According to HSE06 + SOC, positive charge carriers (holes) in Ge2TeSe (R3m, no. 160) has a maximum power factor per unit relaxation time (PF/τ) at 300 K of 5.5 ×10¹⁰ W/(m K² s), a maximum power factor per unit relaxation time (PF/τ) at 600 K of 13 ×10¹⁰ W/(m K² s) and a maximum power factor per unit relaxation time (PF/τ) at 900 K of 24 ×10¹⁰ W/(m K² s).
According to r2SCAN + SOC, holes in BaAl2Ge2 (Pnma) (remark: The undoped crystal's own electrons and holes change the coefficient by 10 μV/K or more up to 10²⁰ per cm³ at 300 K, up to 10²⁰ at 600 K and up to 10²⁰ at 900 K, and the second set's often at heavier doping and lower temperature too. Those values, of which some even have their sign reversed, hang on the overlap, and on giving electrons and holes the same relaxation time. r2SCAN can close a real gap. HSE06 gives these bands no gap) has a maximum power factor per unit relaxation time (PF/τ) at 300 K of 5.7 ×10¹⁰ W/(m K² s), a maximum power factor per unit relaxation time (PF/τ) at 600 K of 14 ×10¹⁰ W/(m K² s) and a maximum power factor per unit relaxation time (PF/τ) at 900 K of 23 ×10¹⁰ W/(m K² s).
According to HSE06 + SOC, positive charge carriers (holes) in CsTh2(PO4)3 (C2/c, no. 15) has a maximum power factor per unit relaxation time (PF/τ) at 300 K of 6.4 ×10¹⁰ W/(m K² s).
According to HSE06 + SOC, electrons in AgBi2RhO6 (R3) has a maximum power factor per unit relaxation time (PF/τ) at 300 K of 13 ×10¹⁰ W/(m K² s), a maximum power factor per unit relaxation time (PF/τ) at 600 K of 32 ×10¹⁰ W/(m K² s) and a maximum power factor per unit relaxation time (PF/τ) at 900 K of 45 ×10¹⁰ W/(m K² s).
According to r2SCAN + SOC, conduction-band electrons in ullmannite-type BiIrSe (remark: The undoped crystal's own electrons and holes change the coefficient by 10 μV/K or more up to 10¹⁸ per cm³ at 600 K and up to 10¹⁹ at 900 K, and the second set's often at heavier doping and lower temperature too. Those values hang on the gap, and on giving electrons and holes the same relaxation time. r2SCAN usually makes a gap too narrow. HSE06 gives these bands a gap of 1.00 eV) has a (PF/τ)_max (300 K, abs(S) ≥ 100 μV/K) of 13 ×10¹⁰ W/(m K² s).
At the HSE06 + SOC level, positive charge carriers (holes) in Nb2Co2GaSb (I-42d, no. 122) shows a maximum power factor per unit relaxation time (PF/τ) at 300 K of 11 ×10¹⁰ W/(m K² s), a maximum power factor per unit relaxation time (PF/τ) at 600 K of 32 ×10¹⁰ W/(m K² s) and a maximum power factor per unit relaxation time (PF/τ) at 900 K of 49 ×10¹⁰ W/(m K² s).
According to HSE06 + SOC, positive charge carriers (holes) in CaGe4O9 (C2, no. 5) (remark: The holes are so heavy that they may hop rather than move in bands, which the calculation assumes) has a maximum power factor per unit relaxation time (PF/τ) at 300 K of 17 ×10¹⁰ W/(m K² s), a maximum power factor per unit relaxation time (PF/τ) at 600 K of 16 ×10¹⁰ W/(m K² s) and a maximum power factor per unit relaxation time (PF/τ) at 900 K of 16 ×10¹⁰ W/(m K² s).
According to HSE06 + SOC, electrons in Rb2Li14Pb3O14 (Immm) has a maximum power factor per unit relaxation time (PF/τ) at 300 K of 3.1 ×10¹⁰ W/(m K² s), a maximum power factor per unit relaxation time (PF/τ) at 600 K of 8.4 ×10¹⁰ W/(m K² s) and a maximum power factor per unit relaxation time (PF/τ) at 900 K of 14 ×10¹⁰ W/(m K² s).
At the r2SCAN + SOC level, positive charge carriers (holes) in aluminium antimonide (AlSb) (F-43m, no. 216) shows a maximum power factor per unit relaxation time (PF/τ) at 300 K of 5.5 ×10¹⁰ W/(m K² s), a maximum power factor per unit relaxation time (PF/τ) at 600 K of 19 ×10¹⁰ W/(m K² s) and a maximum power factor per unit relaxation time (PF/τ) at 900 K of 41 ×10¹⁰ W/(m K² s).
According to HSE06 + SOC, positive charge carriers (holes) in TlAgSe (Pnma, no. 62) has a maximum power factor per unit relaxation time (PF/τ) at 300 K of 16 ×10¹⁰ W/(m K² s), a maximum power factor per unit relaxation time (PF/τ) at 600 K of 43 ×10¹⁰ W/(m K² s) and a maximum power factor per unit relaxation time (PF/τ) at 900 K of 75 ×10¹⁰ W/(m K² s).
At the r2SCAN + SOC level, electrons in Ba2MgBiSb (Cmc21) (remark: The undoped crystal's own electrons and holes change the coefficient by 10 μV/K or more up to 10¹⁸ per cm³ at 900 K, and the second set's often at heavier doping and lower temperature too. Those values hang on the gap, and on giving electrons and holes the same relaxation time. r2SCAN usually makes a gap too narrow. HSE06 gives these bands a gap of 0.82 eV) shows a maximum power factor per unit relaxation time (PF/τ) at 300 K of 3.5 ×10¹⁰ W/(m K² s), a maximum power factor per unit relaxation time (PF/τ) at 600 K of 10 ×10¹⁰ W/(m K² s) and a maximum power factor per unit relaxation time (PF/τ) at 900 K of 19 ×10¹⁰ W/(m K² s).
According to HSE06 + SOC, positive charge carriers (holes) in LiLa4AuO8 (Cmmm, no. 65) (remark: The holes are so heavy that they may hop rather than move in bands, which the calculation assumes) has a maximum power factor per unit relaxation time (PF/τ) at 300 K of 12 ×10¹⁰ W/(m K² s), a maximum power factor per unit relaxation time (PF/τ) at 600 K of 22 ×10¹⁰ W/(m K² s) and a maximum power factor per unit relaxation time (PF/τ) at 900 K of 25 ×10¹⁰ W/(m K² s).
According to r2SCAN + SOC, positive charge carriers (holes) in alpha-tristrontium phosphate (R-3m, no. 166) has a maximum power factor per unit relaxation time (PF/τ) at 300 K of 14 ×10¹⁰ W/(m K² s), a maximum power factor per unit relaxation time (PF/τ) at 600 K of 25 ×10¹⁰ W/(m K² s) and a maximum power factor per unit relaxation time (PF/τ) at 900 K of 27 ×10¹⁰ W/(m K² s).
According to r2SCAN + SOC, holes in anti-Ruddlesden-Popper Ba4Sb2O (I4/mmm) (remark: The undoped crystal's own electrons and holes change the coefficient by 10 μV/K or more up to 10¹⁸ per cm³ at 900 K, and the second set's often at heavier doping and lower temperature too. Those values hang on the gap, and on giving electrons and holes the same relaxation time. r2SCAN usually makes a gap too narrow. HSE06 gives these bands a gap of 0.95 eV) has a maximum power factor per unit relaxation time (PF/τ) at 300 K of 4.0 ×10¹⁰ W/(m K² s), a maximum power factor per unit relaxation time (PF/τ) at 600 K of 9.0 ×10¹⁰ W/(m K² s) and a maximum power factor per unit relaxation time (PF/τ) at 900 K of 16 ×10¹⁰ W/(m K² s).
According to r2SCAN + SOC, positive charge carriers (holes) in YTa3O9 (P21/m, no. 11) has a maximum power factor per unit relaxation time (PF/τ) at 300 K of 23 ×10¹⁰ W/(m K² s), a maximum power factor per unit relaxation time (PF/τ) at 600 K of 28 ×10¹⁰ W/(m K² s) and a maximum power factor per unit relaxation time (PF/τ) at 900 K of 26 ×10¹⁰ W/(m K² s).
At the r2SCAN + SOC level, positive charge carriers (holes) in LaAgOTe (P4/nmm, no. 129) shows a maximum power factor per unit relaxation time (PF/τ) at 300 K of 3.6 ×10¹⁰ W/(m K² s), a maximum power factor per unit relaxation time (PF/τ) at 600 K of 13 ×10¹⁰ W/(m K² s) and a maximum power factor per unit relaxation time (PF/τ) at 900 K of 24 ×10¹⁰ W/(m K² s).
According to HSE06 + SOC, positive charge carriers (holes) in InAlSe2 (I4/mcm, no. 140) has a maximum power factor per unit relaxation time (PF/τ) at 300 K of 10 ×10¹⁰ W/(m K² s), a maximum power factor per unit relaxation time (PF/τ) at 600 K of 29 ×10¹⁰ W/(m K² s) and a maximum power factor per unit relaxation time (PF/τ) at 900 K of 43 ×10¹⁰ W/(m K² s).
According to HSE06 + SOC, conduction-band electrons in Pb4SeBr6 (Imm2, no. 44) has a maximum power factor per unit relaxation time (PF/τ) at 300 K of 5.7 ×10¹⁰ W/(m K² s), a maximum power factor per unit relaxation time (PF/τ) at 600 K of 14 ×10¹⁰ W/(m K² s) and a maximum power factor per unit relaxation time (PF/τ) at 900 K of 20 ×10¹⁰ W/(m K² s).
According to HSE06 + SOC, positive charge carriers (holes) in ScSbS3 (P21/m, no. 11) has a maximum power factor per unit relaxation time (PF/τ) at 300 K of 3.7 ×10¹⁰ W/(m K² s), a maximum power factor per unit relaxation time (PF/τ) at 600 K of 9.5 ×10¹⁰ W/(m K² s) and a maximum power factor per unit relaxation time (PF/τ) at 900 K of 16 ×10¹⁰ W/(m K² s).
According to HSE06 + SOC, positive charge carriers (holes) in Ga8SbAs7 (F-43m, no. 216) has a maximum power factor per unit relaxation time (PF/τ) at 300 K of 5.9 ×10¹⁰ W/(m K² s), a maximum power factor per unit relaxation time (PF/τ) at 600 K of 21 ×10¹⁰ W/(m K² s) and a maximum power factor per unit relaxation time (PF/τ) at 900 K of 41 ×10¹⁰ W/(m K² s).
At the r2SCAN + SOC level, conduction-band electrons in defect chalcopyrite magnesium gallium selenide shows a maximum power factor per unit relaxation time (PF/τ) at 300 K of 2.2 ×10¹⁰ W/(m K² s), a maximum power factor per unit relaxation time (PF/τ) at 600 K of 12 ×10¹⁰ W/(m K² s) and a maximum power factor per unit relaxation time (PF/τ) at 900 K of 32 ×10¹⁰ W/(m K² s).
According to r2SCAN + SOC, holes in B2AsP (I-42d) has a maximum power factor per unit relaxation time (PF/τ) at 300 K of 11 ×10¹⁰ W/(m K² s), a maximum power factor per unit relaxation time (PF/τ) at 600 K of 36 ×10¹⁰ W/(m K² s) and a maximum power factor per unit relaxation time (PF/τ) at 900 K of 67 ×10¹⁰ W/(m K² s).
At the HSE06 + SOC level, conduction-band electrons in Li(NH3)I (Cmc21, no. 36) shows a maximum power factor per unit relaxation time (PF/τ) at 300 K of 2.5 ×10¹⁰ W/(m K² s), a maximum power factor per unit relaxation time (PF/τ) at 600 K of 7.0 ×10¹⁰ W/(m K² s) and a maximum power factor per unit relaxation time (PF/τ) at 900 K of 12 ×10¹⁰ W/(m K² s).
At the HSE06 + SOC level, holes in GeOSe (P21/c) shows a maximum power factor per unit relaxation time (PF/τ) at 300 K of 6.6 ×10¹⁰ W/(m K² s), a maximum power factor per unit relaxation time (PF/τ) at 600 K of 11 ×10¹⁰ W/(m K² s) and a maximum power factor per unit relaxation time (PF/τ) at 900 K of 14 ×10¹⁰ W/(m K² s).
At the r2SCAN + SOC level, electrons in Cu3VSeS3 (R3m) (remark: The undoped crystal's own electrons and holes change the coefficient by 10 μV/K or more up to 10¹⁹ per cm³ at 900 K, and the second set's often at heavier doping and lower temperature too. Those values, of which some even have their sign reversed, hang on the gap, and on giving electrons and holes the same relaxation time. r2SCAN usually makes a gap too narrow. HSE06 gives these bands a gap of 1.88 eV) shows a maximum power factor per unit relaxation time (PF/τ) at 300 K of 15 ×10¹⁰ W/(m K² s), a maximum power factor per unit relaxation time (PF/τ) at 600 K of 25 ×10¹⁰ W/(m K² s) and a maximum power factor per unit relaxation time (PF/τ) at 900 K of 28 ×10¹⁰ W/(m K² s).
According to r2SCAN + SOC, positive charge carriers (holes) in LiReO2F4 (P-421m, no. 113) (remark: The holes are so heavy that they may hop rather than move in bands, which the calculation assumes) has a maximum power factor per unit relaxation time (PF/τ) at 300 K of 2.3 ×10¹⁰ W/(m K² s), a maximum power factor per unit relaxation time (PF/τ) at 600 K of 1.3 ×10¹⁰ W/(m K² s) and a maximum power factor per unit relaxation time (PF/τ) at 900 K of 0.92 ×10¹⁰ W/(m K² s).
At the r2SCAN + SOC level, conduction-band electrons in La3SiN4F (Pnma, no. 62) shows a maximum power factor per unit relaxation time (PF/τ) at 300 K of 5.1 ×10¹⁰ W/(m K² s), a maximum power factor per unit relaxation time (PF/τ) at 600 K of 13 ×10¹⁰ W/(m K² s) and a maximum power factor per unit relaxation time (PF/τ) at 900 K of 19 ×10¹⁰ W/(m K² s).
According to HSE06 + SOC, positive charge carriers (holes) in Sr6CaZr(BO3)6 (R-3, no. 148) (remark: The holes are so heavy that they may hop rather than move in bands, which the calculation assumes) has a maximum power factor per unit relaxation time (PF/τ) at 300 K of 7.8 ×10¹⁰ W/(m K² s), a maximum power factor per unit relaxation time (PF/τ) at 600 K of 8.0 ×10¹⁰ W/(m K² s) and a maximum power factor per unit relaxation time (PF/τ) at 900 K of 7.9 ×10¹⁰ W/(m K² s).
At the r2SCAN + SOC level, holes in CaSi2O5 (P-1) shows a maximum power factor per unit relaxation time (PF/τ) at 300 K of 8.0 ×10¹⁰ W/(m K² s), a maximum power factor per unit relaxation time (PF/τ) at 600 K of 11 ×10¹⁰ W/(m K² s) and a maximum power factor per unit relaxation time (PF/τ) at 900 K of 12 ×10¹⁰ W/(m K² s).
According to HSE06 + SOC, holes in Ca2Sb2S5 (P21/c) has a maximum power factor per unit relaxation time (PF/τ) at 300 K of 7.7 ×10¹⁰ W/(m K² s), a maximum power factor per unit relaxation time (PF/τ) at 600 K of 16 ×10¹⁰ W/(m K² s) and a maximum power factor per unit relaxation time (PF/τ) at 900 K of 26 ×10¹⁰ W/(m K² s).
At the r2SCAN + SOC level, positive charge carriers (holes) in Sm2O2Se (P-3m1, no. 164) shows a maximum power factor per unit relaxation time (PF/τ) at 300 K of 5.2 ×10¹⁰ W/(m K² s), a maximum power factor per unit relaxation time (PF/τ) at 600 K of 14 ×10¹⁰ W/(m K² s) and a maximum power factor per unit relaxation time (PF/τ) at 900 K of 26 ×10¹⁰ W/(m K² s).
According to r2SCAN + SOC, positive charge carriers (holes) in half-Heusler LaPdBi (remark: The undoped crystal's own electrons and holes change the coefficient by 10 μV/K or more up to 10¹⁸ per cm³ at 300 K, up to 10¹⁹ at 600 K and up to 10²⁰ at 900 K, and the second set's often at heavier doping and lower temperature too. Those values, of which some even have their sign reversed, hang on the gap, and on giving electrons and holes the same relaxation time. HSE06 gives these bands a gap of 0.24 eV) has a maximum power factor per unit relaxation time (PF/τ) at 300 K of 3.7 ×10¹⁰ W/(m K² s), a maximum power factor per unit relaxation time (PF/τ) at 600 K of 9.2 ×10¹⁰ W/(m K² s) and a maximum power factor per unit relaxation time (PF/τ) at 900 K of 16 ×10¹⁰ W/(m K² s).